Calculated properties

Compound; Symmetry; Case; experimental value; Method; Remark; Result
BaPbBO3Br; P3; -1.2% biaxial strain in the (0001) plane; -; PBEsol; -; "softest optical mode frequency at q = 0 (negative if unstable) 42.53 cm-1; average ε_∞ 3.471; static refractive index n(0) averaged over directions 1.863; birefringence (n_e − n_o) -0.010"
Ga3Al3TeSe2S3; No. 157; (0001) biaxial strain, ε = +1%; -; PET-OMat-S+D3(BJ) (machine-learned potential); -; softest optical mode frequency at q = 0 (negative if unstable) 63.08 cm-1
Zr2MgAl; No. 65; -; -; PBEsol; -; "softest optical mode frequency at q = 0 (negative if unstable) 90.53 cm-1; λ_e-ph 0.363; mean free path l_e of conduction electrons at 300 K 5.368 nm"
CrB-type ZrSi; -; -; -; r2SCAN; -; softest optical mode frequency at q = 0 (negative if unstable) 160.3 cm-1
Ti3SiC; Pm-3m; -; -; PBEsol; -; softest optical mode frequency at q = 0 (negative if unstable) 144.8 cm-1
AlSc2In3N6; No. 156; -; -; PBEsol; -; "softest optical mode frequency at q = 0 (negative if unstable) 70.84 cm-1; average ε_∞ 8.907; lattice thermal conductivity at 300 K, averaged over x, y and z 6.117 W/mK; κ_ph(300 K) perpendicular to the c axis 6.940 W/mK; isotopically pure lattice thermal conductivity κ_pure at 300 K, averaged over x, y and z 6.121 W/mK; static refractive index n(0) averaged over directions 2.985"
Y3CuPbS7; P63; -; -; HSE06; -; softest optical mode frequency at q = 0 (negative if unstable) 43.40 cm-1
AlB4N5; No. 44; (001) biaxial strain, ε = +1%; -; PBEsol; -; "softest optical mode frequency at q = 0 (negative if unstable) 296.2 cm-1; lattice thermal conductivity at 300 K, averaged over x, y and z 176.2 W/mK; isotopically pure lattice thermal conductivity κ_pure at 300 K, averaged over x, y and z 199.3 W/mK"
Pd2Ag2Zn; I4/mmm; -; -; HISS; -; softest optical mode frequency at q = 0 (negative if unstable) 83.57 cm-1
Pt3Sn2Pb; No. 155; -; -; r2SCAN; -; softest optical mode frequency at q = 0 (negative if unstable) 55.03 cm-1
Ge2As2Te5; P-3m1; -2.25% uniaxial strain along [11-20]; -; r²SCAN+rVV10; -; softest optical mode frequency at q = 0 (negative if unstable) -76.30 cm-1
Ag2ZnPbTe4; No. 121; pressurized to 2 GPa; -; r2SCAN; -; softest optical mode frequency at q = 0 (negative if unstable) 26.09 cm-1
TiO2(B); -; +0.5% [010] uniaxial strain; "unstrained TiO2 (phase not stated): refractive index = 2.71 (polymorph); unstrained TiO2 (rutile, P42/mnm): electronic permittivity = 7.37 (weighted mean over directions)"; r2SCAN; -; "softest optical mode frequency at q = 0 (negative if unstable) 121.3 cm-1; average ε_∞ 5.539; static refractive index n(0) averaged over directions 2.353"
L12 CoPt3; -; -; -; r2SCAN; -; softest optical mode frequency at q = 0 (negative if unstable) 112.5 cm-1
Sn5Pb4Si3; P3m1; -; -; PBEsol; -; softest optical mode frequency at q = 0 (negative if unstable) 15.89 cm-1
Ga2Al3P4As; No. 44; (010) biaxial strain, ε = +2.4%; -; r²SCAN+D4; -; "softest optical mode frequency at q = 0 (negative if unstable) 80.73 cm-1; average ε_∞ 8.403; static refractive index n(0) averaged over directions 2.899"
YSc2InN4; No. 123; (001) biaxial strain, ε_∥ = +2%, ε_⊥ = 0; -; PBEsol; doubtful; softest optical mode frequency at q = 0 (negative if unstable) -121.2 cm-1
HfPtS4; No. 164; (0001) biaxial strain, ε = -2%; -; SevenNet-0+D3(BJ) (machine-learned potential); -; softest optical mode frequency at q = 0 (negative if unstable) 23.06 cm-1
CsLiGeF6; No. 149; (0001) biaxial strain, ε = -3%; -; SevenNet-l3i5 (machine-learned potential); -; softest optical mode frequency at q = 0 (negative if unstable) 52.48 cm-1
BiSBr; No. 11; (100) biaxial strain, ε_∥ = +1.6%, ε_⊥ = 0; -; MACE-MPA-0+D3(BJ) (machine-learned potential); -; softest optical mode frequency at q = 0 (negative if unstable) 39.81 cm-1
HfTaIn4; No. 123; -; -; BLYP; -; softest optical mode frequency at q = 0 (negative if unstable) 52.12 cm-1
HgSe; No. 154; -0.75% [1-100] uniaxial strain; -; r2SCAN; -; softest optical mode frequency at q = 0 (negative if unstable) 29.75 cm-1
Lu4N2O3; C2/m; -; -; PBEsol; -; "softest optical mode frequency at q = 0 (negative if unstable) 70.94 cm-1; average ε_∞ 5.663; lattice thermal conductivity at 300 K, averaged over x, y and z 7.619 W/mK; isotopically pure lattice thermal conductivity κ_pure at 300 K, averaged over x, y and z 7.622 W/mK; static refractive index n(0) averaged over directions 2.380"
Ta3W2; No. 12; -; -; PBEsol; -; softest optical mode frequency at q = 0 (negative if unstable) 112.1 cm-1
Y3CuNi2; No. 123; -; -; r2SCAN; -; softest optical mode frequency at q = 0 (negative if unstable) 60.80 cm-1
HfTi3Zn4; No. 139; -; -; r2SCAN; -; softest optical mode frequency at q = 0 (negative if unstable) 46.20 cm-1
SrAsH; No. 11; -; -; PBEsol; -; softest optical mode frequency at q = 0 (negative if unstable) 60.08 cm-1
Na4H2O2BrCl; No. 6; -2% [010] uniaxial strain; -; CAM-B3LYP; -; softest optical mode frequency at q = 0 (negative if unstable) 68.63 cm-1
Si2CN4; No. 41; (001) biaxial strain, ε = -0.5%; -; r2SCAN; -; "softest optical mode frequency at q = 0 (negative if unstable) 88.73 cm-1; average ε_∞ 3.342; static refractive index n(0) averaged over directions 1.828"
Sn4PbGeSi2; Cm; -; -; PBEsol; -; softest optical mode frequency at q = 0 (negative if unstable) 18.62 cm-1
rhombohedral Sb; -; (11-20) biaxial strain, ε = +1%; -; PBEsol; -; softest optical mode frequency at q = 0 (negative if unstable) 91.26 cm-1
Hg4S2SeTe; No. 121; using the Cd4S2SeTe cell parameters; -; r2SCAN; -; softest optical mode frequency at q = 0 (negative if unstable) 10.79 cm-1